* Cu2ZrSeS2 [C2/m, #12]: HSE06 + spin-orbit coupling intrinsic Seebeck coefficient at 600 K with DOS scattering 278 μV/K
* Ag3SiF7 [Cm, #8]: r²SCAN + spin-orbit coupling (remark: The undoped crystal's own electrons and holes change the coefficient by 10 μV/K or more up to 10¹⁸ per cm³ at 900 K, and the second set's often at heavier doping and lower temperature too. Those values hang on the gap, and on giving electrons and holes the same relaxation time. r2SCAN usually makes a gap too narrow. HSE06 gives these bands a gap of 2.96 eV; The holes are so heavy that they may hop rather than move in bands, which the calculation assumes) intrinsic Seebeck coefficient at 900 K with DOS scattering -882 μV/K
* ordered Mg0.5Hg0.5Te [Pmn2_1, #31]: r²SCAN + spin-orbit coupling (remark: The undoped crystal's own electrons and holes change the coefficient by 10 μV/K or more up to 10¹⁸ per cm³ at 900 K, and the second set's often at heavier doping and lower temperature too. Those values hang on the gap, and on giving electrons and holes the same relaxation time. r2SCAN usually makes a gap too narrow. HSE06 gives these bands a gap of 1.14 eV) intrinsic Seebeck coefficient at 600 K with DOS scattering -697 μV/K, intrinsic Seebeck coefficient at 900 K with DOS scattering -462 μV/K
* ZnPdTeO6 [P-31c, #163]: r²SCAN + spin-orbit coupling intrinsic Seebeck coefficient at 900 K with DOS scattering -559 μV/K